Computed values

With r2SCAN meta-GGA, we obtain for SnZrHfC in P-6m2, hexagonal a unit cell volume (Z = 2) of 141.6 Å³ and a volume per atom of 17.70 Å³.
Calculations on Nb2TiVO8 in Cm with r2SCAN meta-GGA yield a unit cell volume (Z = 2) of 305.8 Å³.
Calculations on Au6Sn2Bi3Sb in Amm2 with HSE06 hybrid DFT yield a unit cell volume of 587.4 Å³ and a number of formula units Z of 2.
Calculations on Au2PdNi3Ta2 in C222, orthorhombic with DFT (PBEsol) yield a unit cell volume of 225.8 Å³ and a number of atoms in the cell of 16.
With r2SCAN meta-GGA, we obtain for AgPt8 in I4/mmm, tetragonal a unit cell volume (18 atoms) of 277.8 Å³ and a volume per atom of 15.44 Å³.
With DFT (PBE), we obtain for LaFePtGe2 in I-4m2 a unit cell volume of 191.4 Å³ and a number of atoms in the cell of 10.
With r2SCAN meta-GGA, we obtain for InScO3 in R-3, rhombohedral a unit cell volume (hexagonal axes, Z = 6) of 366.3 Å³.
Calculations on pyrite-type magnesium ditelluride with LAK yield a unit cell volume of 371.0 Å³, a number of atoms in the cell of 12 and a volume per atom of 30.91 Å³.
With DFT (PBEsol), we obtain for Hf2PtNiGe2 in R3m a unit cell volume (hexagonal axes) of 317.6 Å³ and a number of atoms in the cell of 18.
With vdW-DF-C09, we obtain for Mo2W4Ta3 in P-3m1, trigonal a unit cell volume of 146.4 Å³ and a number of formula units Z of 1.
With r2SCANh, we obtain for Pt2NaKRb2C4 in Cm, monoclinic a unit cell volume of 480.6 Å³ and a number of formula units Z of 2.
Calculations on SrLa in P-6m2 with DFT (PBEsol) yield a unit cell volume of 82.69 Å³, a number of atoms in the cell of 2 and a volume per atom of 41.35 Å³.
Calculations on Sc3NiGa2Al3 in P-62m with N12 yield a unit cell volume (9 atoms) of 149.9 Å³.
With DFT (PBE), we obtain for breithauptite (nickel antimonide) in P63/mmc, hexagonal a unit cell volume (Z = 2) of 70.60 Å³.
With r2SCAN meta-GGA, we obtain for Sc6Fe3Zn3BC2 in C2/m a unit cell volume (30 atoms) of 458.9 Å³.
Calculations on Ba2H2AtCl in P4mm with r2SCAN+rVV10 yield a unit cell volume of 165.8 Å³ and a number of formula units Z of 1.